Calculated properties

When the (001) surface of wolframite-type NiMoO4 in P2/c (ending in O over O) is calculated with r2SCAN+U, the outward relaxation of surface O atoms relative to the slab center is -0.24 angstrom. When the (0 1 0) facet of potassium sulphamate (KNH<sub>2</sub>SO<sub>3</sub>) in Pbcm, No. 57 (outermost layer 2 O, subsurface 2 H) is calculated with r2SCAN meta-GGA, the outward relaxation of surface O atoms relative to the slab center is -0.10 angstrom. We ran r2SCAN meta-GGA on the (0 1 0) SrAg<sub>2</sub>TiS<sub>4</sub> surface in I222, No. 23 (outermost layer 2 S, subsurface SrAg<sub>2</sub>Ti) and found that its outward relaxation of surface S atoms relative to the slab center is 0.08 angstrom. We ran r2SCAN meta-GGA on the (110) surface of La3GaO6 in Cmc21 (ending in O over La, O and Ga) and found that its outward relaxation of surface O atoms relative to the slab center is -0.33 angstrom. We ran r2SCAN+rVV10 on the (0001) Ti<sub>3</sub>VTe<sub>8</sub> surface in R-3m, No. 166 (outermost layer 4 Te, subsurface Ti<sub>3</sub>V) and found that its outward relaxation of surface Te atoms relative to the slab center is 0.00 angstrom. When the (0 0 1) ZrCrP surface in Pnma, No. 62 (outermost layer Zr, subsurface P) is calculated with r2SCAN meta-GGA, the outward relaxation of surface Zr atoms relative to the slab center is -0.11 angstrom. When the (10-12) Sr<sub>3</sub>HfTi<sub>2</sub>O<sub>9</sub> surface in P-3m1, No. 164 (outermost layer half a layer of O, subsurface Sr<sub>3</sub>HfTi<sub>2</sub>O<sub>3</sub>) is calculated with r2SCAN meta-GGA, the outward relaxation of surface O atoms relative to the slab center is -0.41 angstrom. When the (010) surface of La2SnO2S3 in Pnma (ending in half a plane of SnS over S) is calculated with r2SCAN meta-GGA, the outward relaxation of surface Sn atoms relative to the slab center is -0.16 angstrom and the outward relaxation of surface S atoms relative to the slab center is -1.38 angstrom.